Computed values

* monoclinic CdSe2Zn (space group No. 8), Li incorporated on the Cd sublattice, 2a (0, 0, 0), allowed μi giving the lowest defect ΔHf: r2SCAN+rVV10 with HSE06 band edges defect formation enthalpy with the Fermi energy at midgap 0.14 eV
* rhombohedral MgNiO3 (space group No. 148), temperature: 300: Boltzmann equation in r2SCAN+U κl,avg at T = 300 K from r²SCAN+U 24.5 W/mK, r2SCAN+U BTE phonon thermal conductivity κph in the direction of poorest heat conduction at 300 K 18.83 W/mK, lattice thermal conductivity anisotropy κ_max/κ_min at 300 K (r2SCAN+U, BTE) 1.45, mean fractional linewidth ⟨Γ/ω⟩ at T = 300 K from the r2SCAN+U phonon Boltzmann equation 0.72 %, relative contribution of phonon coherences to the lattice thermal conductivity at 300 K (BTE, r2SCAN+U) 1.07 %